Task: estimate the MACE-MPA-0 (machine-learned potential) result for Ir1 Mo1 Pt1 W1 (No. 25).
Answer: volume of the conventional unit cell (4 atoms) 60.41 Å³ and volume per atom 15.10 Å³

Q: What does r2SCAN give for Au4 Ga2 Sn1 Sr1 (No. 166)?
A: The volume of the conventional unit cell (hexagonal axes) is 520.3 Å³ and the number of atoms in the cell is 24.

Q: What does HSEsol give for Au1 Be1 Rb1 S2 (No. 69)?
A: The volume of the conventional unit cell is 933.6 Å³, the number of atoms in the cell is 40 and the volume per atom is 23.34 Å³.

Task: estimate the PET-OMat-S (machine-learned potential) result for Hf1 N2 Si1 (No. 187).
Answer: volume of the conventional unit cell 40.95 Å³, number of atoms in the cell 4 and volume per atom 10.24 Å³

Task: estimate the MACE-MPA-0 (machine-learned potential) result for ordered TaPtSi<sub>0.5</sub>Ge<sub>0.5</sub> (No. 6).
Answer: volume of the conventional unit cell (6 atoms) 97.38 Å³

Task: estimate the PBE+U result for FeNbO2F2 (Imma).
Answer: volume of the conventional unit cell (Z = 4) 299.0 Å³

Q: What does SevenNet-0 (machine-learned potential) give for ordered VMo<sub>0.25</sub>W<sub>0.75</sub> (No. 69)?
A: The volume of the conventional unit cell (32 atoms) is 475.3 Å³.

Q: What does r2SCAN give for Ga5 Ru4 Ti1 (No. 65)?
A: The volume of the conventional unit cell (20 atoms) is 278.4 Å³ and the volume per atom is 13.92 Å³.

Task: estimate the HSE12s result for C1 Ge1 Si2 (No. 115).
Answer: volume of the conventional unit cell 59.85 Å³ and number of formula units Z 1

Q: What does r2SCAN+D4 give for C1 Cl1 N2 S2 (No. 65)?
A: The volume of the conventional unit cell is 576.2 Å³ and the number of atoms in the cell is 24.

Q: What does HSE06 give for Sr2InBi5 (Cmmm)?
A: The volume of the conventional unit cell is 501.2 Å³, the number of atoms in the cell is 16 and the volume per atom is 31.32 Å³.

Task: estimate the PBEsol result for Ca1 Mg1 Se2 (No. 166).
Answer: volume of the conventional unit cell (hexagonal axes) 272.5 Å³ and number of formula units Z 3